[DFT-r2SCAN] orthorhombic Fe₅Pt (space group Cmmm): saturation magnetization = 2.27 T, electron spin polarisation at ε_F = -31 %
[the study of a defect (r2SCAN, against HSE06's band edges)] tetragonal SmBi₂O₄Br (space group P4/mmm), Cu dopant on a Bi site (Cu_Bi): defect formation energy at mid-gap under the most favorable growth conditions = 1.27 eV